DFT results

Formula & Symmetry & Method & Result \\
\hline
ZnNiFe₄O₈ & R3m, rhombohedral & r2SCAN+U & constant-volume heat capacity at 50 K 27 J/(mol K); constant-volume heat capacity at 100 K 94 J/(mol K); constant-volume heat capacity at 200 K 210 J/(mol K); constant-volume heat capacity at 298 K 269 J/(mol K); constant-volume heat capacity at 600 K 325 J/(mol K); constant-volume heat capacity at 1000 K 340 J/(mol K) \\
MgCo₂Sn₂ & Pmmn, orthorhombic & DFT-r2SCAN & energy above the convex hull 111 meV atom⁻¹; E_coh 3.50 eV atom⁻¹; Fermi-level density of states 0.55 per eV per atom; band value of the electronic specific heat coefficient 6.55 mJ/(mol K²); density 7.31 g/cm³; formation energy per atom including spin-orbit coupling 0.033 eV atom⁻¹ \\
LaScPt₂ & R3̄m, rhombohedral & DFT-r2SCAN & energy above the convex hull 84 meV atom⁻¹; E_coh 6.04 eV atom⁻¹; Fermi-level density of states 0.63 per eV per atom; band value of the electronic specific heat coefficient 5.96 mJ/(mol K²); density 10.63 g/cm³; formation energy per atom including spin-orbit coupling -1.183 eV atom⁻¹ \\
Fe₄Al₃ & I4/mmm, tetragonal & PBEsol+DMFT & electronic heat capacity coefficient 187.53 mJ/(mol K²) \\